## Ru2FeGa (P4/mmm)
r²SCAN results
volume of the unit cell (4 atoms): 52.64 Å³